With r²SCAN, we obtain for Al2Si34C35O [Pmm2, orthorhombic] a net magnetic moment of 0.00 μB per atom.
Calculations on Co3Ni [P-6m2] with mBEEF yield a net magnetic moment of 1.48 μB per atom.
Calculations on Co4Be3B [P4/mmm, tetragonal] with r²SCAN yield a net magnetic moment of 0.00 μB per atom.
With r2SCAN+U, we obtain for TlCoOsO6 [P312, trigonal] a net magnetic moment of 0.12 μB per atom.
Calculations on BaLaFe2O5 [P4/mmm, tetragonal] (magnetic moments reversed on every other (001) plane) with MS-B86bl yield a net magnetic moment of 0.02 μB per atom.
With rev-vdW-DF2+SOC, we obtain for FeB2 [P6/mmm] a net magnetic moment of 0.20 μB per atom.
With r²SCAN, we obtain for Sc2CoAs2 [P63/mmc] a net magnetic moment of 0.00 μB per atom.
Calculations on CuAl2-type iron digermanide with revPBE (remark: in its own antiferromagnetic order) yield a net magnetic moment of 0.00 μB per atom.